First-principles data

crystal  symmetry  case  functional  result
tetragonal ordered In0.5Ga0.5Te  #140  +0.8% uniaxial deformation along [001]  PBEsol  volume 29 Å³ per atom
trigonal PtCu2Au7AlO2  #156  -  r2SCAN+rVV10, from the Fermi surface  mean plasma frequency 5.90 eV